Calculated properties

MACE-MPA-0 (machine-learned potential) gives Al3Te2 (R-3m) a unit-cell volume (hexagonal axes, Z = 3) of 363.8 Å³.
SevenNet-l3i5 (machine-learned potential) predicts that trigonal LiVTe2 (P3m1, no. 156) has a cell volume V (8 atoms) of 190.5 Å³ and a volume per atom of 23.81 Å³.